{"formula": "Pmmn TaNi3(001) on P3121 Se(10-10)", "xc": "r2SCAN+rVV10 with HSE06 band edges", "remark": "this method failed a lab check: a barrier's change between two metals on one substrate", "n-type Schottky barrier height [eV]": 1.11, "p-type Schottky barrier height [eV]": 0.47}
{"formula": "Ir2Co3Ni3", "sg": "Pmm2", "case": "1 + 1 superlattice", "xc": "SevenNet-0 (machine-learned potential)", "V/N [Å³/atom]": 11.8}
{"formula": "Sc2NiCu", "sg": "Fm-3m", "xc": "r2SCAN", "volume-specific absorption cross-section σ_abs/V of a small sphere in H₂O (400–700 nm) [μm²/μm³]": 23, "volume-specific absorption cross-section σ_abs/V of a small sphere in H₂O (700–1350 nm) [μm²/μm³]": 11}
{"formula": "Ag2BaCaF2Te2", "sg": "P4mm", "case": "constrained to the BaSrAg2Te2F2 lattice", "xc": "r2SCAN-L", "theoretical Eg (direct) [eV]": 1.592}
{"formula": "NdCuTe2", "sg": "P21/c", "case": "(011) surface", "xc": "r2SCAN+rVV10", "E_surf [J/m^2]": 0.49}
{"formula": "NdFeAl4", "sg": "Pmma", "case": "no spin", "xc": "r2SCAN", "calculated density [g/cc]": 4.82, "electronic DOS g(EF) [per eV per atom]": 0.469}
{"formula": "As2LaO2YZn2", "sg": "P4mm", "xc": "HSE06 + SOC", "undoped Seebeck coefficient at 900 K [uV/K]": -178}
{"formula": "Sr2ScTaO6", "sg": "P21/c", "xc": "r2SCAN", "density-of-states mass of conduction electrons [m₀]": 1.3, "Nc at room temperature [cm⁻³]": 3.5e+19, "ΔE to next CB [eV]": 0.00, "mh* [m₀]": 3.6, "density of states effective mass of holes [m₀]": 9.8, "effective density of states at the valence band edge at room temperature [cm⁻³]": 7.7e+20}